First-principles data

Task: estimate the MACE-MPA-0 (machine-learned potential) result for Si2C (space group P2/m).
Answer: cell volume V 157.6 Å³ and number of formula units Z 4